DFT results

With r2SCAN, we obtain for tetragonal TiRu8 (space group I4/mmm) a cell volume of 249.7 Å³ and a number of formula units Z of 2.
With SevenNet-l3i5 (machine-learned potential), we obtain for LuLiO2 (space group P63/mmc) a cell volume V of 114.7 Å³ and a number of atoms in the cell of 8.
Calculations on W5Au (space group Cmmm) with r2SCAN yield a volume of the conventional unit cell (Z = 2) of 192.9 Å³.
Calculations on SrAgPtSi2 (space group I-4m2) with SevenNet-l3i5 (machine-learned potential) yield a unit cell volume of 192.3 Å³, a number of formula units Z of 2 and a volume per atom of 19.23 Å³.
With r2SCAN+rVV10, we obtain for orthorhombic BaAl4S7 (space group Pmn21) a unit cell volume of 540.2 Å³ and a number of atoms in the cell of 24.
Calculations on triclinic Ba2Zn2Se3S (space group P1) with HSE06 yield a cell volume V of 555.5 Å³ and a number of formula units Z of 2.
With r2SCAN, we obtain for hexagonal TiWC2 (space group P-6m2) a unit-cell volume (Z = 1) of 40.76 Å³ and a volume per atom of 10.19 Å³.
Calculations on rhombohedral InGa3SbP3 (space group R3m) with PET-OMat-S (machine-learned potential) yield a cell volume V (hexagonal axes) of 585.7 Å³, a number of formula units Z of 3 and a volume per atom of 24.40 Å³.
With r2SCAN+rVV10, we obtain for monoclinic RbLiCdCl4 (space group P21/m) a unit cell volume of 349.7 Å³ and a number of atoms in the cell of 14.
Calculations on ZrMnSi2 (space group Pbam) with r2SCAN yield a unit cell volume of 714.2 Å³, a number of atoms in the cell of 48 and a volume per atom of 14.88 Å³.
With PET-OMat-S (machine-learned potential), we obtain for trigonal IrNi3Ge2 (space group P3m1) a cell volume (12 atoms) of 153.5 Å³ and a volume per atom of 12.80 Å³.
Calculations on monoclinic ScInAlN3 (space group Cm) with PET-MAD-S 1.6+D3(BJ) (machine-learned potential) yield a volume of the unit cell of 256.7 Å³, a number of formula units Z of 4 and a volume per atom of 10.69 Å³.
Calculations on orthorhombic ZrNbSi (space group Pnma) with PET-OMAD-S (machine-learned potential) yield a cell volume V (Z = 4) of 211.5 Å³ and a volume per atom of 17.62 Å³.
Calculations on cubic Ca2AlNbO6 (space group Fm-3m) with BEEF-vdW yield a volume of the unit cell of 465.8 Å³ and a number of formula units Z of 4.
Calculations on CsCl-type cesium auride with LDA yield a unit cell volume of 62.00 Å³ and a number of atoms in the cell of 2.
Calculations on Cs2NaAlP2 (space group Ibam) with r2SCAN+rVV10 yield a conventional cell volume (24 atoms) of 681.8 Å³.